Simulation summary

At the r2SCAN+U level, Ga₂V₃O₈ (C2/c, monoclinic) shows a per-axis rms displacement of Ga atoms from equilibrium at 298 K of 0.065 Å, a per-axis rms displacement of V atoms from equilibrium at 298 K of 0.065 Å and a per-axis rms displacement of O atoms from equilibrium at 298 K of 0.073 Å.
According to r2SCAN+rVV10, MgCd7Te8 (F-43m) has a per-axis rms displacement of Mg atoms from equilibrium at 298 K of 0.150 Å, a per-axis rms displacement of Cd atoms from equilibrium at 298 K of 0.160 Å and a per-axis rms displacement of Te atoms from equilibrium at 298 K of 0.139 Å.
According to r2SCAN+rVV10, BaSn2Te3 (P-3m1) has a per-axis rms displacement of Ba atoms from equilibrium at 298 K of 0.111 Å, a per-axis rms displacement of Sn atoms from equilibrium at 298 K of 0.146 Å and a per-axis rms displacement of Te atoms from equilibrium at 298 K of 0.108 Å.
At the r²SCAN level, SbB₂O₄F (P3₂, trigonal) shows a per-axis rms displacement of Sb atoms from equilibrium at 298 K of 0.075 Å, a per-axis rms displacement of B atoms from equilibrium at 298 K of 0.074 Å, a per-axis rms displacement of O atoms from equilibrium at 298 K of 0.084 Å and a per-axis rms displacement of F atoms from equilibrium at 298 K of 0.121 Å.
According to r²SCAN, rubidium hexafluorosilicate (Rb₂SiF₆) (Fm3̄m, cubic) has a per-axis rms displacement of Rb atoms from equilibrium at 298 K of 0.147 Å, a per-axis rms displacement of Si atoms from equilibrium at 298 K of 0.129 Å and a per-axis rms displacement of F atoms from equilibrium at 298 K of 0.159 Å.
At the r²SCAN level, Zr₃AlC (Cmcm, orthorhombic) shows a per-axis rms displacement of Zr atoms from equilibrium at 298 K of 0.064 Å, a per-axis rms displacement of Al atoms from equilibrium at 298 K of 0.081 Å and a per-axis rms displacement of C atoms from equilibrium at 298 K of 0.069 Å.
According to r²SCAN, spinel zinc thiochromite (Fd3̄m, cubic) has a per-axis rms displacement of Zn atoms from equilibrium at 298 K of 0.088 Å, a per-axis rms displacement of Cr atoms from equilibrium at 298 K of 0.072 Å and a per-axis rms displacement of S atoms from equilibrium at 298 K of 0.076 Å.
At the r²SCAN level, CaMgO2 (Pmmn) shows a per-axis rms displacement of Ca atoms from equilibrium at 298 K of 0.066 Å, a per-axis rms displacement of Mg atoms from equilibrium at 298 K of 0.080 Å and a per-axis rms displacement of O atoms from equilibrium at 298 K of 0.076 Å.
At the r²SCAN level, Ca4Al6O12S (I-43m) shows a per-axis rms displacement of Ca atoms from equilibrium at 298 K of 0.104 Å, a per-axis rms displacement of Al atoms from equilibrium at 298 K of 0.081 Å, a per-axis rms displacement of O atoms from equilibrium at 298 K of 0.107 Å and a per-axis rms displacement of S atoms from equilibrium at 298 K of 0.110 Å.
According to r2SCAN+rVV10, SrSnS2 (P21/c) has a per-axis rms displacement of Sr atoms from equilibrium at 298 K of 0.112 Å, a per-axis rms displacement of Sn atoms from equilibrium at 298 K of 0.114 Å and a per-axis rms displacement of S atoms from equilibrium at 298 K of 0.111 Å.
According to r²SCAN, YCoGe2 (Cmcm) has a per-axis rms displacement of Y atoms from equilibrium at 298 K of 0.083 Å, a per-axis rms displacement of Co atoms from equilibrium at 298 K of 0.081 Å and a per-axis rms displacement of Ge atoms from equilibrium at 298 K of 0.085 Å.
According to r2SCAN+U, vanadium sesquioxide (V₂O₃) (C2/c, monoclinic) has a per-axis rms displacement of V atoms from equilibrium at 298 K of 0.058 Å and a per-axis rms displacement of O atoms from equilibrium at 298 K of 0.068 Å.